Calculated properties

rhombohedral Cr2S3 (R-3) was studied in CHGNet 0.3.0 (machine-learned potential), where its unit cell volume (hexagonal axes) equals 525.2 Å³, its number of atoms in the cell equals 30 and its volume per atom equals 17.51 Å³.
Within PBEsol, ScInS2Se (P2/m) is found to have a unit cell volume (Z = 1) of 112.6 Å³ and a volume per atom of 22.52 Å³.
trigonal Nb3SBr6Cl (P3m1) was studied in r²SCAN+rVV10, where its unit cell volume (Z = 1) equals 272.8 Å³.
Within SevenNet-l3i5 (machine-learned potential), tetragonal PtCuAl4 intermetallic (I422) is found to have a unit cell volume (Z = 2) of 186.2 Å³.
monoclinic nickel boride (Ni2B) (C2/m) was studied in PET-OMat-S (machine-learned potential), where its unit cell volume (12 atoms) equals 107.2 Å³ and its volume per atom equals 8.930 Å³.
monoclinic Zn6Te5S (Cm) was studied in PET-OMat-S+D3(BJ) (machine-learned potential), where its unit cell volume (24 atoms) equals 623.3 Å³.
Ag2SnSSe2 (Cmc21) was studied in optB88-vdW, where its unit cell volume equals 663.8 Å³ and its number of atoms in the cell equals 24.
Within PBEsol, cubic Laves phase TiCo2 is found to have a unit cell volume of 280.3 Å³ and a number of atoms in the cell of 24.
Within SOGGA11, tetragonal LaAg2Ga2 intermetallic (I4/mmm) is found to have a unit cell volume of 220.5 Å³ and a number of atoms in the cell of 10.
cubic MgNi4In intermetallic (F-43m) was studied in r2SCAN, where its unit cell volume (Z = 4) equals 314.9 Å³.
ε-Mn4N was studied in r²SCAN+rVV10, where its unit cell volume equals 62.89 Å³ and its number of formula units Z equals 1.
monoclinic SnPI (Cm) was studied in r2SCAN, where its unit cell volume equals 771.2 Å³ and its number of formula units Z equals 8.